RuErSr₂O₆ in P2₁/c was studied in r²SCAN and HSE06, where its band center of the strongest IR absorption equals 532 cm-1, its absolute infrared intensity of the most intense band equals 2162 km/mol, its total infrared intensity equals 12272 km/mol and its highest LO frequency of the IR-active modes equals 737 cm-1.
Within DFT (r2SCAN), B-vanadium(V) oxide is found to have a band center of the strongest IR absorption of 146 cm-1, an absolute infrared intensity of the most intense band of 6422 km/mol, a total infrared intensity of 17462 km/mol and a highest LO frequency of the IR-active modes of 1008 cm-1.
Y3FeAlS7 in P63 was studied in r²SCAN and HSE06, where its band center of the strongest IR absorption equals 205 cm-1, its absolute infrared intensity of the most intense band equals 1553 km/mol, its total infrared intensity equals 6387 km/mol and its highest LO frequency of the IR-active modes equals 501 cm-1.
Within DFT (r2SCAN), AlGa₂N₃ in Imm2 is found to have a band center of the strongest IR absorption of 593 cm-1, an absolute infrared intensity of the most intense band of 1598 km/mol, a total infrared intensity of 5590 km/mol and a highest LO frequency of the IR-active modes of 815 cm-1.
orthorhombic Y2W3O12 in Pbcn was studied in DFT (r2SCAN), where its band center of the strongest IR absorption equals 836 cm-1, its absolute infrared intensity of the most intense band equals 3643 km/mol, its total infrared intensity equals 14313 km/mol and its highest LO frequency of the IR-active modes equals 1008 cm-1.
YSbO₄ in P1̄ was studied in DFT (r2SCAN), where its band center of the strongest IR absorption equals 364 cm-1, its absolute infrared intensity of the most intense band equals 620 km/mol, its total infrared intensity equals 4892 km/mol and its highest LO frequency of the IR-active modes equals 800 cm-1.
TaCrMn₂O₆ in R3 was studied in r²SCAN+U and HSE06, where its band center of the strongest IR absorption equals 393 cm-1, its absolute infrared intensity of the most intense band equals 3911 km/mol, its total infrared intensity equals 11433 km/mol and its highest LO frequency of the IR-active modes equals 800 cm-1.
Within DFT (r2SCAN), Al₂Ca₃As₄ in C2/c is found to have a band center of the strongest IR absorption of 339 cm-1, an absolute infrared intensity of the most intense band of 529 km/mol, a total infrared intensity of 3766 km/mol and a highest LO frequency of the IR-active modes of 367 cm-1.
Ag₂BaSiTe₃Se in Cm was studied in r²SCAN+rVV10 and r²SCAN, where its band center of the strongest IR absorption equals 400 cm-1, its absolute infrared intensity of the most intense band equals 320 km/mol, its total infrared intensity equals 1302 km/mol and its highest LO frequency of the IR-active modes equals 411 cm-1.
orthorhombic silver thiogallate was studied in DFT (r2SCAN), where its band center of the strongest IR absorption equals 355 cm-1, its absolute infrared intensity of the most intense band equals 186 km/mol, its total infrared intensity equals 1075 km/mol and its highest LO frequency of the IR-active modes equals 392 cm-1.
Within DFT (r2SCAN), calcium indate (CaIn₂O₄) in Pnma is found to have a band center of the strongest IR absorption of 300 cm-1, an absolute infrared intensity of the most intense band of 946 km/mol, a total infrared intensity of 4709 km/mol and a highest LO frequency of the IR-active modes of 660 cm-1.
copper metaphosphate (CuP₂O₆) in C2/c was studied in r²SCAN and HSE06, where its band center of the strongest IR absorption equals 1021 cm-1, its absolute infrared intensity of the most intense band equals 1266 km/mol, its total infrared intensity equals 6886 km/mol and its highest LO frequency of the IR-active modes equals 1368 cm-1.
ZnMgSe₂ in Cm was studied in r²SCAN+rVV10 and r²SCAN, where its band center of the strongest IR absorption equals 301 cm-1, its absolute infrared intensity of the most intense band equals 205 km/mol, its total infrared intensity equals 918 km/mol and its highest LO frequency of the IR-active modes equals 340 cm-1.
Ta₇Cu₃O₁₉ in P6₃/m was studied in DFT (r2SCAN), where its band center of the strongest IR absorption equals 483 cm-1, its absolute infrared intensity of the most intense band equals 9964 km/mol, its total infrared intensity equals 47448 km/mol and its highest LO frequency of the IR-active modes equals 997 cm-1.
BaLaAgSe3 in Cmcm was studied in r²SCAN+rVV10 and r²SCAN, where its band center of the strongest IR absorption equals 124 cm-1, its absolute infrared intensity of the most intense band equals 400 km/mol, its total infrared intensity equals 1201 km/mol and its highest LO frequency of the IR-active modes equals 198 cm-1.
Within DFT (r2SCAN), CaGeN2 in I-42d is found to have a band center of the strongest IR absorption of 559 cm-1, an absolute infrared intensity of the most intense band of 1957 km/mol, a total infrared intensity of 4073 km/mol and a highest LO frequency of the IR-active modes of 822 cm-1.